monoclinic Cu₃ReBr₂F₆ (C2/m, No. 12) | r2SCAN | total spin moment per formula unit: 2.00 μB